{"formula": "NiBaGe(010) surface", "sg": "Pnma", "case": "4.2 Å thick layer", "xc": "r2SCAN+rVV10", "surface energy per unit area [J m⁻²]": 1.24}
{"formula": "Yb5Pt2", "sg": "C2/c", "xc": "r2SCAN meta-GGA", "average QTAIM atomic volume of Yb [Å3]": 22.1, "average QTAIM atomic volume of Pt [Å3]": 38.1}
{"formula": "Sn2SbO6", "sg": "P21", "xc": "r2SCAN+rVV10", "calculated band gap E_g [eV]": 1.32}
{"formula": "LaMgCu4Al2", "sg": "R-3m", "xc": "r2SCAN meta-GGA", "magnitude of C_Q(Mg) [MHz]": 4.68, "highest ν_NQR(Mg) [MHz]": 1.40, "EFG V_zz (Al) [×10²¹ V/m²]": 2.75, "EFG asymmetry (Al)": 0.00, "magnitude of C_Q(Al) [MHz]": 9.76, "highest ν_NQR(Al) [MHz]": 2.93}